## YCu3Cr4O12 (Im-3, cubic)
r2SCAN+U results
theoretical density: 5.90 g/cm^3
energy relative to competing phases: 7 meV/atom
density of states at the Fermi level: 0.15 per eV per atom

## SrIrO4 (C2/c, monoclinic)
r2SCAN meta-GGA results
theoretical density: 6.32 g/cm^3
energy relative to competing phases: 22 meV/atom
E_coh: 5.00 eV/atom

## TiV(PO4)3 (R3c, rhombohedral)
r2SCAN meta-GGA results
theoretical density: 2.86 g/cm^3

## CoFe2 (Cmcm, orthorhombic)
DFT (PBEsol) results
remark: doubtful
theoretical density: 9.298 g/cm^3
avg. NN distance rNN: 2.419 angstrom
unit cell dimension a: 3.429 angstrom
b-axis length: 10.41 angstrom
c-axis length: 3.414 angstrom
average of the 12 shortest interatomic distances from the Fe site: 2.431 angstrom

## Pt2GaB2 (P21, monoclinic)
r2SCAN meta-GGA results
theoretical density: 12.98 g/cm^3
energy relative to competing phases: 99 meV/atom
E_coh: 5.59 eV/atom
density of states at the Fermi level: 0.19 per eV per atom

## an amorphous solid of 15.0% Ga, 25.0% Ge, 60.0% Se by atoms
r2SCAN+rVV10 results
remark: a learned potential made the glass
mass per unit volume: 4.57 g/cm^3

## Mg2MnCr3S8 (R-3m, rhombohedral)
r2SCAN meta-GGA results
theoretical density: 3.22 g/cm^3

## BaSr7Si4O16 (P1)
r2SCAN meta-GGA results
theoretical density: 4.68 g/cm^3
energy relative to competing phases: 5 meV/atom
E_coh: 6.10 eV/atom

## In3SnSe6 (P21/m, monoclinic)
r2SCAN+rVV10 results
remark: elastically unstable
theoretical density: 6.09 g/cm^3

## glassy Ti17.2Hf10.3La6.9O65.5
r2SCAN+rVV10 results
remark: a learned potential made the glass
mass per unit volume: 6.17 g/cm^3

## Mg2VO3 (P-3m1, trigonal)
r2SCAN+U results
theoretical density: 4.28 g/cm^3
energy relative to competing phases: -1 meV/atom

## SrLa4AcGa5HfO18 (P1, triclinic), non-spin-polarized
r2SCAN meta-GGA results
theoretical density: 7.64 g/cm^3
E_coh: 6.16 eV/atom

## glassy B20.2Al8.3Si6.3Ca4.8O60.3
r2SCAN+rVV10 results
remark: a learned potential made the glass
density (d): 2.348 g/cm^3
Young's modulus (Y): 53.203 GPa
average cation coordination number: 3.841
mean bond distance: 1.713 angstrom
formation energy: -2.852 eV/atom

## ScSnO2 (R-3m, rhombohedral)
r2SCAN meta-GGA results
theoretical density: 5.46 g/cm^3
energy relative to competing phases: 124 meV/atom
E_coh: 5.88 eV/atom
density of states at the Fermi level: 0.10 per eV per atom

## glassy germanium-selenium (36 at.% Ge and 64 at.% Se)
r2SCAN+rVV10 results
remark: a learned potential made the glass
mass per unit volume: 4.20 g/cm^3

## CrRuP2 (Cmc21)
r2SCAN meta-GGA results
theoretical density: 6.62 g/cm^3

## Ti6WO3 (P63/mmc)
r2SCAN meta-GGA results
theoretical density: 6.90 g/cm^3
energy relative to competing phases: 83 meV/atom
E_coh: 6.17 eV/atom
density of states at the Fermi level: 0.48 per eV per atom

## glassy Si32.2Ba1.7O66.1
r2SCAN+rVV10 results
remark: a learned potential made the glass
mass per unit volume: 2.48 g/cm^3

## glassy Si26.8Al6.1Zr5.4O38.3N23.5
r2SCAN+rVV10 results
remark: a learned potential made the glass
mass per unit volume: 3.18 g/cm^3

## NaScGe2O6 pyroxene
r2SCAN meta-GGA results
theoretical density: 4.13 g/cm^3
energy relative to competing phases: -25 meV/atom
E_coh: 5.39 eV/atom

## Cr4SiS8 (F-43m, cubic)
r2SCAN+U results
theoretical density: 3.37 g/cm^3
energy relative to competing phases: 44 meV/atom